Calculations on Ba2Cu3AuSb4 (space group P-4m2) with r²SCAN yield a unscreened plasma energy of free electrons of 4.35 eV, a least unscreened plasma energy over polarisations of 2.31 eV, a lowest plasmon of 12.16 eV, a sunlight absorbed by an opaque piece of 48 %, a daylight through a 10 nm film of 28 % and a width of hyperbolic range of 0.13 eV. With r²SCAN, we obtain for Ca3Pt7Ga2 (space group R-3m) a unscreened plasma energy of free electrons of 3.05 eV, a least unscreened plasma energy over polarisations of 2.82 eV, a lowest plasmon of 12.01 eV, a plasmonic quality −ε1/ε2 at 633 nm of 0.27, a sunlight absorbed by an opaque piece of 37 % and a daylight through a 10 nm film of 23 %. With r²SCAN, we obtain for ZrNiZn5 (space group P4/mmm) a unscreened plasma energy of free electrons of 4.77 eV, a least unscreened plasma energy over polarisations of 4.70 eV, a lowest plasmon of 13.98 eV, a plasmonic quality −ε1/ε2 at 633 nm of 0.08, a sunlight absorbed by an opaque piece of 42 % and a daylight through a 10 nm film of 33 %. Calculations on SrLaMg2Ni (space group P4/mmm) with r²SCAN yield a unscreened plasma energy of free electrons of 3.33 eV, a least unscreened plasma energy over polarisations of 2.91 eV, a lowest plasmon of 11.23 eV, a sunlight absorbed by an opaque piece of 46 %, a daylight through a 10 nm film of 31 % and a width of hyperbolic range of 0.00 eV. Calculations on Y2GeSe (space group R-3m) with r²SCAN+rVV10 yield a unscreened plasma energy of free electrons of 2.11 eV, a least unscreened plasma energy over polarisations of 1.91 eV, a lowest plasmon of 15.71 eV, a sunlight absorbed by an opaque piece of 61 %, a daylight through a 10 nm film of 43 % and a width of hyperbolic range of 0.00 eV. With r²SCAN, we obtain for CaPt2Au3 (space group P6/mmm) a unscreened plasma energy of free electrons of 5.19 eV, a least unscreened plasma energy over polarisations of 4.98 eV, a plasmonic quality −ε1/ε2 at 633 nm of 0.31, a sunlight absorbed by an opaque piece of 39 %, a daylight through a 10 nm film of 30 % and a width of hyperbolic range of 0.00 eV. Calculations on V3Zn2C (space group P4132) with r²SCAN yield a unscreened plasma energy of free electrons of 2.68 eV, a lowest plasmon of 17.65 eV, a plasmonic quality −ε1/ε2 at 633 nm of 0.00, a sunlight absorbed by an opaque piece of 43 %, a daylight through a 10 nm film of 22 % and a mean interband ε2 from 800 to 2500 nm of 35. Calculations on Al3Ge (space group Pm-3m) with r²SCAN yield a unscreened plasma energy of free electrons of 12.52 eV, a lowest plasmon of 16.53 eV, a plasmonic quality −ε1/ε2 at 633 nm of 2.9, a sunlight absorbed by an opaque piece of 9 %, a daylight through a 10 nm film of 7 % and a mean interband ε2 from 800 to 2500 nm of 58. Calculations on TiCoNiGe (space group I-4m2) with r²SCAN yield a unscreened plasma energy of free electrons of 3.14 eV, a least unscreened plasma energy over polarisations of 2.69 eV, a lowest plasmon of 18.71 eV, a sunlight absorbed by an opaque piece of 48 %, a daylight through a 10 nm film of 20 % and a width of hyperbolic range of 0.00 eV. Calculations on Ti5AlSb3 (space group P63/mcm) with r²SCAN yield a unscreened plasma energy of free electrons of 2.08 eV, a least unscreened plasma energy over polarisations of 2.01 eV, a lowest plasmon of 17.66 eV, a plasmonic quality −ε1/ε2 at 633 nm of 0.04, a sunlight absorbed by an opaque piece of 45 % and a daylight through a 10 nm film of 29 %. Calculations on Ce2Sc2Si2C (space group I4/mmm) with r²SCAN yield a unscreened plasma energy of free electrons of 1.26 eV, a least unscreened plasma energy over polarisations of 1.16 eV, a lowest plasmon of 13.86 eV, a sunlight absorbed by an opaque piece of 55 %, a daylight through a 10 nm film of 31 % and a width of hyperbolic range of 0.00 eV. With r²SCAN, we obtain for KNb4O5F (space group P4/mmm) a unscreened plasma energy of free electrons of 2.58 eV, a least unscreened plasma energy over polarisations of 0.91 eV, a lowest plasmon of 2.66 eV, a width of clear window above plasmon of 0.00 eV, a sunlight absorbed by an opaque piece of 62 % and a daylight through a 10 nm film of 34 %. With r²SCAN, we obtain for Pd4Cu4Zn (space group I4/mmm) a unscreened plasma energy of free electrons of 6.47 eV, a least unscreened plasma energy over polarisations of 6.28 eV, a plasmonic quality −ε1/ε2 at 633 nm of 0.57, a sunlight absorbed by an opaque piece of 33 %, a daylight through a 10 nm film of 30 % and a width of hyperbolic range of 0.00 eV. Calculations on NiIr2InB (space group P4/mmm) with r²SCAN yield a unscreened plasma energy of free electrons of 2.32 eV, a least unscreened plasma energy over polarisations of 2.06 eV, a lowest plasmon of 10.52 eV, a sunlight absorbed by an opaque piece of 47 %, a daylight through a 10 nm film of 24 % and a width of hyperbolic range of 0.00 eV. With r²SCAN, we obtain for RhPt2 (space group Immm) a unscreened plasma energy of free electrons of 7.43 eV, a least unscreened plasma energy over polarisations of 7.21 eV, a plasmonic quality −ε1/ε2 at 633 nm of 0.85, a sunlight absorbed by an opaque piece of 22 %, a daylight through a 10 nm film of 14 % and a width of hyperbolic range of 0.00 eV. Calculations on PtGaAl (space group F-43m) with r²SCAN yield a unscreened plasma energy of free electrons of 8.35 eV, a lowest plasmon of 16.57 eV, a plasmonic quality −ε1/ε2 at 633 nm of 3.5, a sunlight absorbed by an opaque piece of 19 %, a daylight through a 10 nm film of 53 % and a mean interband ε2 from 800 to 2500 nm of 21. Calculations on Ca2Pt4Sn3Sb (space group P-4m2) with r²SCAN yield a unscreened plasma energy of free electrons of 4.55 eV, a least unscreened plasma energy over polarisations of 2.17 eV, a lowest plasmon of 11.94 eV, a plasmonic quality −ε1/ε2 at 633 nm of 0.58, a sunlight absorbed by an opaque piece of 36 % and a daylight through a 10 nm film of 37 %. With r²SCAN, we obtain for Sc6SnAs3P2 (space group C2/m) a unscreened plasma energy of free electrons of 2.87 eV, a least unscreened plasma energy over polarisations of 2.26 eV, a lowest plasmon of 16.90 eV, a sunlight absorbed by an opaque piece of 56 %, a daylight through a 10 nm film of 31 % and a width of hyperbolic range of 0.00 eV. Calculations on Ca4AuGe3 (space group Pmm2) with r²SCAN yield a unscreened plasma energy of free electrons of 2.41 eV, a least unscreened plasma energy over polarisations of 1.15 eV, a lowest plasmon of 12.22 eV, a sunlight absorbed by an opaque piece of 56 %, a daylight through a 10 nm film of 32 % and a width of hyperbolic range of 0.22 eV. Calculations on Zn6Ga5 (space group C2/m) with r²SCAN yield a unscreened plasma energy of free electrons of 7.30 eV, a least unscreened plasma energy over polarisations of 6.38 eV, a lowest plasmon of 13.10 eV, a plasmonic quality −ε1/ε2 at 633 nm of 1.4, a sunlight absorbed by an opaque piece of 15 % and a daylight through a 10 nm film of 9 %. Calculations on Sc5Ir6Ga (space group Immm) with r²SCAN yield a unscreened plasma energy of free electrons of 2.02 eV, a least unscreened plasma energy over polarisations of 1.93 eV, a lowest plasmon of 13.82 eV, a plasmonic quality −ε1/ε2 at 633 nm of 0.35, a sunlight absorbed by an opaque piece of 40 % and a daylight through a 10 nm film of 34 %. Calculations on LiEuCo4P4 (space group P4/mmm) with r²SCAN yield a unscreened plasma energy of free electrons of 3.63 eV, a least unscreened plasma energy over polarisations of 3.16 eV, a lowest plasmon of 18.39 eV, a plasmonic quality −ε1/ε2 at 633 nm of 0.06, a sunlight absorbed by an opaque piece of 46 % and a daylight through a 10 nm film of 33 %. With r²SCAN, we obtain for ScZr2Sn2 (space group P4/mbm) a unscreened plasma energy of free electrons of 2.08 eV, a least unscreened plasma energy over polarisations of 1.72 eV, a lowest plasmon of 15.43 eV, a sunlight absorbed by an opaque piece of 49 %, a daylight through a 10 nm film of 27 % and a width of hyperbolic range of 0.00 eV. With r²SCAN, we obtain for AgAu4Zn2 (space group I4/mmm) a unscreened plasma energy of free electrons of 6.35 eV, a least unscreened plasma energy over polarisations of 6.26 eV, a plasmonic quality −ε1/ε2 at 633 nm of 1.8, a sunlight absorbed by an opaque piece of 23 %, a daylight through a 10 nm film of 35 % and a width of hyperbolic range of 0.00 eV.